Computed values

r²SCAN predicts that MnPt$_{5}$Ge [P4/mmm] has a log moment slope with log volume of 0.30 and a hydrostatic bulk modulus of 210 GPa.